Computed values

monoclinic AsCoGe [No. 14]
functional: r2SCAN
unit cell volume (12 atoms): 181.0 Å³

Au3Cd4 [I4/mmm]
functional: HSE12s
unit cell volume: 274.3 Å³
number of formula units Z: 2

Sr2Si5N8 [Pmn21]
functional: r2SCAN+rVV10
unit cell volume (Z = 2): 361.8 Å³
volume per atom: 12.06 Å³

monoclinic CdGeO4Sn2 [No. 8]
functional: rev-vdW-DF2
unit cell volume: 254.9 Å³
number of formula units Z: 2

monoclinic Au5Hf [No. 12]
functional: MACE-MPA-0 (machine-learned potential)
unit cell volume (Z = 2): 221.2 Å³

tetragonal InLiMg2O4 [No. 119]
functional: r2SCAN+rVV10
unit cell volume (16 atoms): 157.6 Å³

half-Heusler NbRuSb [No. 216]
functional: LDA
unit cell volume: 225.6 Å³
number of atoms in the cell: 12

rhombohedral Be2S3Se2Zn3 [No. 160]
functional: PBEsol
unit cell volume (hexagonal axes, 30 atoms): 551.4 Å³